{"formula": "Na2MgPb", "sg": "P63/mmc", "case": "(0001) surface", "xc": "RPBE", "non-dissociative N2 adsorption energy with the RPBE functional [eV]": -0.07}